Q: What does r2SCAN+rVV10 give for amorphous Hf80Si20 oxide (remark: a learned potential made the glass)?
A: The density is 7.994 g/cm³, the Young's modulus is 138.710 GPa, the mean coordination of the cations is 5.828, the mean bond length is 2.036 Å and the formation energy is -3.559 eV/atom.

Q: What does r2SCAN+U give for rhombohedral EuMn(CO3)2 (R-3, rhombohedral)?
A: The field gradient Vzz (Eu) is -6.68 ×10²¹ V/m², the field gradient's asymmetry (Eu) is 0.00, the quadrupole coupling size (Eu) is 146 MHz, the highest NQR line (Eu) is 43.8 MHz, the field gradient Vzz (Mn) is -0.54 ×10²¹ V/m² and the field gradient's asymmetry (Mn) is 0.00.

Task: estimate the HSE06 with spin–orbit coupling result for monoclinic CuMg2InSe4 (Cm, monoclinic).
Answer: undoped conductivity over relaxation time (600 K) 0.00028 ×10¹⁸ per Ω m s and undoped conductivity over relaxation time (900 K) 0.014 ×10¹⁸ per Ω m s

Task: estimate the PET-OMat-S (machine-learned potential) result for monoclinic Ga2Al2NP3 (Cm, monoclinic) (remark: without LO-TO splitting).
Answer: highest zone-center phonon frequency 552 cm-1

Task: estimate the r²SCAN result for orthorhombic Hf2GeN4 (Cmmm, orthorhombic).
Answer: volume 12.2 Å³/atom

Task: estimate the r²SCAN result for monoclinic NiAs2O (P21/m, monoclinic).
Answer: mean Bader basin volume (Ni) 13.5 Å³, mean Bader basin volume (As) 23.2 Å³ and mean Bader basin volume (O) 14.6 Å³

Task: estimate the r²SCAN result for HfTiO4 (P21212) (at 600 K).
Answer: median free path (heat carriers) 14 nm, median speed (heat carriers) 2.9 km/s and median lifetime (heat carriers) 3.7 ps

Q: What does PBEsol give for tetragonal Os6AlSi (P4/mmm, tetragonal)?
A: The density of states within about 0.2 eV of the Fermi level is 1.446 states/eV per atom.